Simulation summary

ScRhO3 (R3c); DFT-HSE06; theoretical minimum direct band gap: 3.10 eV
Cr5B6 (Cmmm); DFT-r2SCAN; per-atom electron population of the occupied Cr(3d) states: 5.1; chromium 3d band centre (filled states only, Fermi level at zero): -2.94 eV; per-atom electron population of the occupied B(2p) states: 2.5; boron 2p band centre (filled states only, Fermi level at zero): -5.67 eV
NbRh2Zn (I4/mmm), [001]–[110] shear strain: +1.8%; r2SCAN-L; density of states within about 0.2 eV of the Fermi energy: 0.393 states/eV per atom; average Fermi velocity: 5.421 10⁵ m/s; strain energy Es: 1.514 meV per atom; τ_shear: 1.823 GPa
CaRh5P3 (Cmcm); DFT-r2SCAN; theoretical electronic band gap: 0.00 eV
Ag2Ga2STe3 (Pm), P1 order with 50% unlike pairs; DFT-r2SCAN; density of states within about 0.4 eV of the Fermi energy: 0.222 states/eV per atom; total energy with respect to the C2-ordered phase: 116.2 meV per atom
Ba2CaMnN4 (Pbca); DFT-HSE06; theoretical minimum direct band gap: 1.20 eV
TbBi2O4Br (P4/mmm); DFT-r2SCAN; per-atom electron population of the occupied O(2p) states: 5.0; band center ε_2p − E_VBM of occupied O states: -2.38 eV; per-atom electron population of the occupied Br(4p) states: 5.6; band center ε_4p − E_VBM of occupied Br states: -1.70 eV
Ba3Ga4O9 (P-1); DFT-HSE06; theoretical minimum direct band gap: 4.74 eV; theoretical electronic band gap Eg with SOC included: 4.67 eV
TaFe2B2 (P21/m); DFT-r2SCAN; magnetization: 0.17 T; electron spin polarisation at εF: -18 %
Y2Ta2C3 (C2/m); DFT-r2SCAN; E_form: -0.59 eV atom⁻¹
Li3AcAs2 (P-3m1); DFT-HSE06; elastic Debye temperature θD: 323.7 K
Ba3CrZr2O9 (C2/m); r2SCAN+U; stiffness matrix element C46: 4.3 GPa
BaHo2PdO5 (P4/mbm); DFT-r2SCAN (remark: 4f levels left out); ΔE_hull: 3 meV per atom; density: 8.84 g/cm³
C16 Zr2Ni (I4/mcm); PET-OMat-S (machine-learned potential); lowest zone-center optical phonon frequency (negative if imaginary): 103.0 cm-1
CaMnOSe (Cmc21); DFT-r2SCAN; K/μ: 2.16; compressional wave velocity: 5.11 km/s; speed of sound (transverse waves): 2.73 km/s; mean sound velocity vm: 3.05 km/s; Debye temperature TD: 338 K; minimal lattice thermal conductivity (k_min): 0.81 W/m·K
LiLu(CO3)2 (R-3); DFT-r2SCAN; average partial charge on lithium by Bader partitioning: 0.92 e; average partial charge on lutetium by Bader partitioning: 2.32 e; average partial charge on carbon by Bader partitioning: 2.38 e; average partial charge on oxygen by Bader partitioning: -1.33 e
Ag2CuAsO4 (P1); DFT-r2SCAN; Fröhlich coupling constant α for electrons: 1.87; electron polaron binding energy: 59 meV; hole Fröhlich coupling constant: 2.96; E_bind of the hole polaron: 97 meV; hole effective mass including the polaron correction: 6.0 m_0; average ħω_LO: 32 meV
Ca2AuIn7 (P-4m2); DFT-r2SCAN; Drude plasma frequency: 4.34 eV; Fermi-surface rms average of vF: 9.40 ×10⁵ m/s; product of electrical resistivity ρ and carrier mean free path λ: 25.5 ×10⁻¹⁶ Ω m²; lowest free-carrier plasma energy: 2.26 eV; ωp,max: 5.07 eV; ρ0λ along the best axis: 18.9 ×10⁻¹⁶ Ω m²
Rb2PrCl5 (Pnma); r2SCAN+rVV10 (remark: 4f levels left out); rate of change of the band gap with pressure: -45.2 meV/GPa; theoretical band gap volume deformation potential: 0.94 eV; theoretical logarithmic volume derivative of the minimum direct bandgap: 1.03 eV; bulk modulus: 20.9 GPa
La2Pd2Cu (Immm); SCAN+rVV10; density of states within about 0.4 eV of the Fermi energy: 0.681 states/eV per atom
HfTi4Sn (P6/mmm); DFT-r2SCAN; interband contribution to ε2 at 3 eV: 16; interband contribution to ε2 at 5 eV: 9.8
C6H14N2O9 (C2/c); r2SCAN+rVV10 shifted to the HSE06 gap; direct absorption onset at α = 1 μm⁻¹: 5.49 eV; theoretical onset energy in excess of the band gap Eg: 0.37 eV; direct absorption onset at α = 10 μm⁻¹: 6.54 eV; direct absorption coefficient at 589 nm: 0.00 per μm; η_max of an ideal 0.5 μm thick solar cell (direct transitions only): 0.0 %
CsCo2P2 (I4/mmm); DFT-HSE06; lowest zone-center optical phonon frequency (negative if imaginary): 72.52 cm-1
Pt2HfO6 (P-31m); DFT-r2SCAN; absolute value of the nuclear quadrupole coupling constant of oxygen: 8.67 MHz; highest nuclear quadrupole resonance frequency of oxygen: 2.57 MHz